| Crystal | Space group | Theory | X-ray linear dichroism (XLD) at the nitrogen K edge [Mb] | BSE core-exciton binding energy of the first N K-edge peak [eV] |
|---|---|---|---|---|
| (HF)$_3$(NF$_3$) | R3, No. 146 | BSE on r2SCAN | 15.295 | 9.5 |